Simulation summary

We ran r²SCAN on Ga₆NP₅ (P3m1) and found that its cell volume V is 225.0 Å³ and its number of atoms in the cell is 12.
We ran r2SCAN+rVV10 on Na2BaOTe (P4/mmm) and found that its cell volume V (5 atoms) is 123.6 Å³.
When SnSe2 (R-3m) is calculated with r2SCAN+rVV10, the unit cell volume (hexagonal axes) is 240.9 Å³, the number of formula units Z is 3 and the volume per atom is 26.77 Å³.
We ran GGA-PBE on Pd3Sn (P-6m2) and found that its volume of the conventional unit cell (Z = 1) is 70.79 Å³ and its volume per atom is 17.70 Å³.
When K₄Na₂Li₂TeSe₃ (Fmm2) is calculated with PET-OMat-S (machine-learned potential), the conventional cell volume is 1395 Å³ and the number of formula units Z is 4.
When Co₂HfSi₂ (I4/mmm) is calculated with PET-OMat-S (machine-learned potential), the unit cell volume (10 atoms) is 133.6 Å³ and the volume per atom is 13.36 Å³.
When La₃Hf (I4/mmm) is calculated with r²SCAN, the conventional cell volume is 254.2 Å³, the number of formula units Z is 2 and the volume per atom is 31.77 Å³.
When RbVO₂F (Pmm2) is calculated with r2SCAN+rVV10, the unit cell volume is 74.85 Å³ and the number of atoms in the cell is 5.